First-principles data

When In3VO7 in R3m is calculated with DFT-r2SCAN, the unit cell volume (hexagonal axes, Z = 3) is 486.8 Å³ and the volume per atom is 14.75 Å³.

When Y$_3$Rh$_2$Sn$_4$ in C2/m is calculated with DFT-r2SCAN, the unit cell volume (18 atoms) is 423.2 Å³ and the volume per atom is 23.51 Å³.

When TiWPtAl$_3$ in Amm2 is calculated with DFT-r2SCAN, the unit cell volume is 180.5 Å³ and the number of formula units Z is 2.

We ran PET-OMat-S (machine-learned potential) on Mg$_3$Y$_2$Co$_2$ in Cmmm and found that its unit cell volume (14 atoms) is 303.3 Å³.